- cubic antiperovskite manganese copper nitride (110), a half-occupied layer of Mn termination above MnCuN: DFT-r2SCAN work function 3.55 eV
- monoclinic CdZnTe<sub>2</sub> (Cm, #8), Li<sub>Cd</sub>, 2a site at x = 0.24, y = 0, z = 0.91, growth conditions giving the lowest defect formation energy: r²SCAN+rVV10 with HSE06 band edges defect formation energy at the valence band maximum (q = 0) 0.77 eV, defect formation energy at the valence band maximum (q = -1) 0.83 eV